Computed values

| crystal | space group | system | method | remark | result | experiment |
|---|---|---|---|---|---|---|
| Cd2Mg2STe3 | Cm, No. 8 | - | r²SCAN0 | - | V/N 31.1 Å³/atom | - |
| Ba3FeN4Ti | Pnna, No. 52 | - | r²SCAN | - | calculated VBM–CBM gap 0.22 eV | - |
| C4H5IN2O | P-1, No. 2 | external pressure of 4 GPa | PBEsol+D3 | doubtful | electron band mass 1.48 m₀ | - |
| As3H5O10 | P-1, No. 2 | free carriers (electrons) | HSE06+SOC | - | maximum power factor per unit relaxation time (PF/τ) at 300 K 3.0 ×10¹⁰ W/(m K² s); maximum power factor per unit relaxation time (PF/τ) at 600 K 8.2 ×10¹⁰ W/(m K² s); maximum power factor per unit relaxation time (PF/τ) at 900 K 14 ×10¹⁰ W/(m K² s) | - |
| Ga2Ni4Sr3 | C2/m, No. 12 | - | r²SCAN | - | product of resistivity and electron mean free path along the least favourable axis 55.8 ×10⁻¹⁶ Ω m² | - |
| Ni2Si | Pnma, No. 62 | - | AM05 | - | isotropic modulus of rigidity 75.3 GPa; Young's modulus of a randomly oriented polycrystal 203 GPa; isotropic Poisson ratio ν 0.349; elastic modulus C11 288 GPa; elastic modulus C12 162 GPa; elastic modulus C13 159 GPa | Young's modulus 160.88 GPa |
| AuGeTe2 | Pmm2, No. 25 | - | r²SCAN+rVV10 | - | 400–700 nm absorption cross section per volume of a sphere in water in the small-particle limit 9.4 μm²/μm³; 700–1350 nm absorption cross section per volume of a sphere in water in the small-particle limit 2.8 μm²/μm³ | - |
| Bi2Ga7P3Sb2 | R3m, No. 160 | - | r²SCAN+SOC | doubtful: it includes the strain energy of another functional's geometry | E_form -0.18 eV atom⁻¹ | - |
| Al3CaLaO7 | Cmm2, No. 35 | - | r²SCAN | signs depend on the cell's orientation | second harmonic generation (SHG) coefficient d32 -0.21 pm/V; second harmonic generation (SHG) coefficient d31 0.17 pm/V; second harmonic generation (SHG) coefficient d33 0.09 pm/V | - |
| monoclinic Ga2O3 | - | substitutional lithium on the gallium site adjacent to substitutional titanium on the gallium site | HSE06 | - | transition level ε(2+/+) measured from the VBM 0.52 eV; transition level ε(2+/+) measured down from the CBM 3.66 eV; transition level ε(+/0) measured from the VBM 1.00 eV; transition level ε(+/0) measured down from the CBM 3.18 eV; transition level ε(0/-) measured from the VBM 1.18 eV; transition level ε(0/-) measured down from the CBM 3.00 eV | - |
| SiTeZr | - | 2D sheet | r²SCAN | - | unit-cell parameter a 3.671 Å; nearest-neighbor distance averaged over all atoms 2.788 Å; thickness between the outermost atoms 7.078 Å; min. Si–1NN distance 2.596 Å; longest Si bond length in the first coordination shell 2.816 Å | - |
| GeSc2S4 | C2/m | on the lattice of GeIn2S4 | r²SCAN | - | mh* (harmonic average over directions) 0.627 m₀ | - |
| LuHI2 | P63/mmc | - | r²SCAN+rVV10 | - | electron effective mass in the ab plane 1.1 m₀; electron effective mass along c 0.41 m₀ | - |
| SiTa2V3 | P63/mmc, No. 194 | - | r²SCAN | - | 5d orbital population per Ta atom (occupied states) 4.1; occupied Ta 5d band centre relative to EF -1.83 eV; 3d orbital population per V atom (occupied states) 4.0; occupied V 3d band centre relative to EF -1.48 eV; 3p orbital population per Si atom (occupied states) 3.1; occupied Si 3p band centre relative to EF -3.67 eV | - |
| Mo4S2SeTe5 | Pm, No. 6 | - | rVV10 | - | E_form -0.41 eV atom⁻¹ | - |
| monoclinic HfO2 | - | substitutional titanium on the hafnium site adjacent to substitutional zirconium on the hafnium site | HSE06 | - | binding energy of the complex (energy released on pairing) for Fermi level at the host's own trapped hole's level -0.01 eV; binding energy of the complex (energy released on pairing) for EF at midgap 0.01 eV; binding energy of the complex (energy released on pairing) for EF at the CBM -0.04 eV; binding energy of the complex (energy released on pairing) for neutral pair from neutral constituents 0.01 eV | - |